formula  space group  theory  remark  formation energy [eV per atom]
RuFe3Y2As2P2  #5  mBEEF  doubtful: it includes the strain energy of another functional's geometry  -0.81
Pd31MnLa16B32C16  #121  GGA-PBEsol  -  -0.55
chromium gallium arsenide (CrGa2As2)  #72  r²SCAN  doubtful: it includes the strain energy of another functional's geometry  -0.23
scandium ruthenium boride (ScRuB2)  #62  r²SCAN  -  -0.76
ScAsS  #129  PBEsol+SOC  doubtful: it includes the strain energy of another functional's geometry  -1.41
SrTe3  Pnma  r2SCAN+rVV10  -  -0.92
Ti4V2Al3C3  C2/c  r²SCAN  -  -0.73
monoclinic N2O4  P21/c  optB86b-vdW  -  -0.32